Calculated properties

With BEEF-vdW, we obtain for FeCo<sub>2</sub>Si (space group Fm-3m) (remark: doubtful) a spin polarisation near the Fermi level of -66.63 %. With HSE06, we obtain for a (100)-oriented surface of IrFeYSi<sub>2</sub> (space group I-4m2) (film thickness 6.0 Å) (remark: doubtful) a spin polarisation near the Fermi level of 14.54 %.